crystal; space group; case; theory; remark; result
monoclinic WVSiGe3; Cm; -; r2SCAN; -; "theoretical density 9.302 g/cm3; average nearest-neighbor distance 2.615 Å; lattice constant a 8.717 Å; unit cell dimension b 3.261 Å; c 6.513 Å; lattice angle β of the conventional cell 112.0 °"
orthorhombic Pb3O2(SO3); Cmc21; -; r2SCAN+rVV10; -; "S–O nearest-neighbor distance 1.53 Å; Pb–O nearest-neighbor distance 2.20 Å"
La3Pd2Zn2Ge4; Immm; -; r2SCAN; -; "perceptual lightness L* 75; CIELAB a* -2; CIELAB b* -1; C* value in CIELAB color space 3"
tetragonal zirconium platinum indium antimonide Zr2Pt2InSb; I-42d; hole-type charge carriers; r2SCAN + SOC; The undoped crystal's own electrons and holes change the coefficient by 10 μV/K or more up to 10¹⁹ per cm³ at 900 K, and the second set's often at heavier doping and lower temperature too. Those values hang on the gap, and on giving electrons and holes the same relaxation time. HSE06 gives these bands a gap of 1.16 eV; "maximum PF/τ at 300 K 8.4 ×10¹⁰ W/(m K² s); maximum PF/τ at 600 K 19 ×10¹⁰ W/(m K² s); maximum PF/τ at 900 K 26 ×10¹⁰ W/(m K² s)"
tetragonal cesium strontium phosphide CsSrP; P4/nmm; -; r2SCAN+rVV10; -; calculated band gap E_g 1.63 eV
MoP (0001)/ZnGa2Se4 (100); -; -; r2SCAN+rVV10; -; "shortest distance across the interface 2.46 Å; interface dipole -1.48 eV"
TaCuGaAl; Pmmm; -; r2SCAN; -; "Ta 5d orbital occupancy per atom 4.5; DOS-weighted average of E − E_F over occupied Ta 5d states -2.72 eV; Cu 3d orbital occupancy per atom 9.7; DOS-weighted average of E − E_F over occupied Cu 3d states -3.60 eV; Ga 4s orbital occupancy per atom 1.0; DOS-weighted average of E − E_F over occupied Ga 4s states -7.70 eV"
C10H14N4O4S; Fdd2; -; r2SCAN+rVV10; -; calculated E_g (direct) 3.27 eV